Simulation summary

Calculations on BaW2O6 (space group No. 12) with r2SCAN yield a conventional cell volume (Z = 2) of 272.5 Å³.

Calculations on Gd2Pt5S8 (space group No. 115) with r2SCAN yield a conventional cell volume of 292.2 Å³, a number of formula units Z of 1 and a volume per atom of 19.48 Å³.

With N12, we obtain for Ag2Zr2Zn (space group No. 139) a volume of the conventional unit cell (10 atoms) of 184.6 Å³.

Calculations on Ta2Cr3CN4 (space group No. 156) with MACE-MPA-0 (machine-learned potential) yield a unit cell volume (10 atoms) of 95.52 Å³ and a volume per atom of 9.552 Å³.

With r2SCAN, we obtain for Sc3Pd (space group No. 62) a cell volume V (Z = 4) of 348.3 Å³.

With rVV10, we obtain for TiTaMo2 (space group No. 216) a cell volume V of 267.8 Å³, a number of formula units Z of 4 and a volume per atom of 16.74 Å³.

Calculations on Ti4AlN3 (space group No. 194) with r²SCAN+D3(BJ) yield a conventional cell volume of 177.4 Å³ and a number of atoms in the cell of 16.

With r2SCAN, we obtain for SmCoGa4 (space group Cmcm) a volume of the unit cell of 410.9 Å³ and a number of atoms in the cell of 24.

With PBEsol, we obtain for BeZn3S4 (space group No. 121) a unit-cell volume (Z = 2) of 284.9 Å³.

With MACE-MPA-0 (machine-learned potential), we obtain for MgZnSe2 (space group No. 166) a unit cell volume (hexagonal axes, 12 atoms) of 240.6 Å³.

Calculations on Pb2CdSSe2 (space group No. 164) with HSE06 yield a cell volume (Z = 1) of 157.1 Å³.

Calculations on Ba2Cu3O5 (space group No. 65) with SevenNet-0 (machine-learned potential) yield a cell volume (Z = 2) of 309.8 Å³ and a volume per atom of 15.49 Å³.

With PBEsol, we obtain for Na2TaBiO6 (space group R3) a volume of the conventional unit cell (hexagonal axes, 30 atoms) of 373.6 Å³.

Calculations on Zr4N2O5 (space group No. 108) with r²SCAN+rVV10 yield a unit cell volume of 1045 Å³ and a number of formula units Z of 8.

Calculations on Al(NO3)2F (space group No. 14) with r²SCAN+rVV10 yield a volume of the unit cell (Z = 2) of 233.8 Å³ and a volume per atom of 11.69 Å³.

Calculations on Sr2CuGa (space group No. 11) with r2SCAN yield a unit cell volume of 236.9 Å³ and a number of formula units Z of 2.

Calculations on TaMo3S8 (space group No. 44) with GFN1-xTB (tight binding) (remark: doubtful: it relaxed to a cell whose proportions differ from the given one's by over 8%) yield a unit cell volume (24 atoms) of 417.8 Å³.

Calculations on Lu4ScN5 (space group No. 87) with r2SCAN yield a volume of the unit cell of 260.4 Å³ and a number of formula units Z of 2.

Calculations on cerussite (PbCO3) (space group Pnma) with PET-MAD-S 1.6 (machine-learned potential) yield a volume of the unit cell of 271.3 Å³ and a number of atoms in the cell of 20.

With r²SCAN+rVV10, we obtain for Ge7SiAs8Se8 (space group No. 43) a unit cell volume of 4975 Å³ and a number of formula units Z of 8.

With r²SCAN+D3(BJ), we obtain for NaSbOCl4 (space group C2/m) a unit-cell volume (Z = 2) of 313.1 Å³ and a volume per atom of 22.36 Å³.

With r2SCAN, we obtain for low-temperature Cu7PS6 a volume of the conventional unit cell of 888.7 Å³, a number of atoms in the cell of 56 and a volume per atom of 15.87 Å³.

With PBEsol, we obtain for hafnium titanate (HfTiO4) (space group No. 12) a volume of the conventional unit cell (24 atoms) of 304.6 Å³ and a volume per atom of 12.69 Å³.

With PBEsol, we obtain for MgLaNiSi2 (space group I-4m2) a unit cell volume of 179.2 Å³ and a number of formula units Z of 2.

Calculations on zinc-blende TiC (space group F-43m) with r2SCAN yield a unit cell volume of 105.3 Å³ and a number of atoms in the cell of 8.

Calculations on PtRh (space group No. 59) with PBEsol yield a cell volume V of 57.04 Å³, a number of formula units Z of 2 and a volume per atom of 14.26 Å³.

With Stillinger-Weber (force field), we obtain for Cd3Hg2SSe4 (space group No. 160) a unit-cell volume (hexagonal axes) of 818.2 Å³, a number of formula units Z of 3 and a volume per atom of 27.27 Å³.

With r2SCAN, we obtain for V3Ga (space group P63/mmc) a volume of the unit cell (8 atoms) of 108.9 Å³ and a volume per atom of 13.62 Å³.

With MACE-MPA-0 (machine-learned potential), we obtain for Ca3NP (space group Pm-3m) a unit cell volume (5 atoms) of 106.5 Å³.

Calculations on Sr2MgAl2In (space group No. 8) with MACE-MPA-0 (machine-learned potential) yield a volume of the conventional unit cell (12 atoms) of 334.4 Å³ and a volume per atom of 27.87 Å³.

With LDA, we obtain for NaLi4 (space group No. 139) a cell volume of 218.0 Å³ and a number of formula units Z of 2.

Calculations on Mg3AgZn2 (space group No. 123) with r2SCAN yield a volume of the unit cell (6 atoms) of 105.5 Å³.